First-principles data

Crystal  Space group  Method  Result
AlB₁₂C₆N₁₀  Pmm2  DFT-r2SCAN  shear modulus 93 GPa; elastic modulus 226 GPa
La₅PtTe₂  Pbam  r²SCAN+rVV10  number of electrons in occupied 5s states per Te atom 1.6; centroid of the occupied Te 5s PDOS (EF = 0) -12.31 eV; number of electrons in occupied 5p states per Te atom 4.3; centroid of the occupied Te 5p PDOS (EF = 0) -4.15 eV